First-principles data

According to DFT (PBEsol), YScN₂ in Pmmn, no. 59 has a lowest optical phonon frequency at Γ (imaginary shown as negative) of 130.8 1/cm. At the r²SCAN+rVV10 level, ZrCr₂O₈ in P3̄m1, no. 164 shows an energy above the convex hull of 0.0 meV/atom, a cohesive energy of 5.59 eV/atom and a ρ of 3.57 g/cm^3. According to HSE06 + spin-orbit coupling, electron transport in ordered Ga₀.₅Al₀.₅Sb in P4̄m2, no. 115 has a thermoelectric power (TEP) at 600 K with doping of 1e+18 per cubic centimetre of -415 uV/K, a thermoelectric power (TEP) at 600 K with doping of 1e+19 per cubic centimetre of -228 uV/K and a thermoelectric power (TEP) at 600 K with doping of 1e+20 per cubic centimetre of -107 uV/K. According to DFT (LDA), NiV₂ in Fmmm, no. 69 (ε_biax = -1% in the (010) plane) has a N(E) within ~0.2 eV of E_F of 0.999 states/eV per atom, a Fermi-surface average of v_F of 3.344 10⁵ m/s, an elastic strain energy of 2.375 meV/atom and a mean in-plane normal stress in the tension-positive convention of -3.484 GPa.